With PET-OMAD-S (machine-learned potential), we obtain for YZr2Rh3 (P4/mmm) a conventional cell volume of 108.1 Å³ and a number of formula units Z of 1.

Calculations on MnTiF6 (manganese hexafluorotitanate) (R-3) with HSE06 hybrid DFT yield a conventional cell volume (hexagonal axes, Z = 3) of 372.7 Å³.

Calculations on HfSi (Cmmm) with DFT-LDA yield a conventional cell volume of 66.35 Å³, a number of formula units Z of 2 and a volume per atom of 16.59 Å³.

Calculations on Ti4VB4C3 (P-3m1) with r2SCAN meta-GGA yield a conventional cell volume of 109.7 Å³ and a number of atoms in the cell of 12.

Calculations on BiBO3 (bismuth orthoborate) (R-3c) with HSE06 hybrid DFT yield a conventional cell volume (hexagonal axes, 30 atoms) of 390.6 Å³.

With SOGGA11, we obtain for TaFe4Zn (F-43m) a conventional cell volume of 314.6 Å³, a number of formula units Z of 4 and a volume per atom of 13.11 Å³.

With r2SCAN meta-GGA, we obtain for Au7Sn2C (P-1) a conventional cell volume (80 atoms) of 1563 Å³ and a volume per atom of 19.54 Å³.

With rev-vdW-DF2, we obtain for FeS (iron(II) sulfide) (P4/nmm) a conventional cell volume (4 atoms) of 63.46 Å³.

Calculations on Cr3C (Pnma) with r2SCAN meta-GGA yield a conventional cell volume (Z = 4) of 152.9 Å³.

Calculations on TaPtZn2 (P4mm) with DFT (PBEsol) yield a conventional cell volume (Z = 1) of 58.97 Å³ and a volume per atom of 14.74 Å³.

Calculations on α-zinc phosphide with RPBE yield a conventional cell volume (Z = 8) of 781.2 Å³ and a volume per atom of 19.53 Å³.

Calculations on ZrMoN2 (R-3m) with DFT (PBE) yield a conventional cell volume (hexagonal axes) of 133.4 Å³, a number of atoms in the cell of 12 and a volume per atom of 11.12 Å³.

Calculations on ordered Ge0.25Si0.75C (P3m1) with DFT (PBE) yield a conventional cell volume (8 atoms) of 89.39 Å³ and a volume per atom of 11.17 Å³.

Calculations on Ba2InGaO5 (Imma) with r2SCAN meta-GGA yield a conventional cell volume of 565.9 Å³, a number of formula units Z of 4 and a volume per atom of 15.72 Å³.

Calculations on ZnSe (zinc selenide) (P3m1) with r2SCAN meta-GGA yield a conventional cell volume of 454.8 Å³ and a number of formula units Z of 10.

With r²SCAN+rVV10, we obtain for NaAlSe2 (I4/mcm) a conventional cell volume of 361.6 Å³, a number of atoms in the cell of 16 and a volume per atom of 22.60 Å³.

Calculations on WO2 (tungsten dioxide) (R3m) with PBE+D3(BJ) yield a conventional cell volume (hexagonal axes, 9 atoms) of 104.1 Å³ and a volume per atom of 11.57 Å³.

Calculations on cubic BaFeO3 (Pm-3m) with r²SCAN+U+rVV10 yield a conventional cell volume of 61.45 Å³, a number of atoms in the cell of 5 and a volume per atom of 12.29 Å³.

With r²SCAN+rVV10, we obtain for Cd4TeSe3 (Pmm2) a conventional cell volume of 238.7 Å³ and a number of formula units Z of 1.

Calculations on In4AsBi3 (P-43m) with r²SCAN+D3(BJ)+SOC yield a conventional cell volume (Z = 1) of 283.7 Å³.

With PET-OMat-S (machine-learned potential), we obtain for Hf4ZrTa5Si6 (P3) a conventional cell volume of 278.2 Å³, a number of formula units Z of 1 and a volume per atom of 17.39 Å³.

With HSE06 hybrid DFT, we obtain for La4RuW5O24 (P1) a conventional cell volume of 516.5 Å³ and a number of formula units Z of 1.

With r2SCAN meta-GGA, we obtain for PbTiO3 (lead titanate) (Imma) a conventional cell volume (Z = 4) of 263.6 Å³ and a volume per atom of 13.18 Å³.

Calculations on Mn5Fe5Si6 (Amm2) with r2SCAN meta-GGA yield a conventional cell volume of 384.6 Å³, a number of formula units Z of 2 and a volume per atom of 12.02 Å³.

With HSE06 hybrid DFT, we obtain for AgCu2PTe4 (I-42m) a conventional cell volume of 436.5 Å³ and a number of atoms in the cell of 16.

Calculations on inverse spinel magnesium ferrite (Imma) with r2SCAN meta-GGA yield a conventional cell volume of 290.6 Å³ and a number of formula units Z of 4.

Calculations on Cs2ReCl6 (cesium hexachlororhenate) (Fm-3m) with DFT (PBE) yield a conventional cell volume of 1198 Å³ and a number of atoms in the cell of 36.

Calculations on Ni2Cu (P-3m1) with MEAM (force field) yield a conventional cell volume (Z = 1) of 33.59 Å³ and a volume per atom of 11.20 Å³.

Calculations on MgCu3In2 (P-3m1) with MACE-MPA-0 (machine-learned potential) yield a conventional cell volume of 99.90 Å³ and a number of formula units Z of 1.

Calculations on In2Cu (P-3m1) with DFT (PBE) yield a conventional cell volume of 64.16 Å³ and a number of formula units Z of 1.

Calculations on Cs4Au2AsP (Amm2) with HSE06 hybrid DFT yield a conventional cell volume of 587.9 Å³ and a number of atoms in the cell of 16.

With r2SCAN meta-GGA, we obtain for Rh2Pd5Au6Hg2Cd12 (Cmmm) a conventional cell volume of 973.1 Å³, a number of atoms in the cell of 54 and a volume per atom of 18.02 Å³.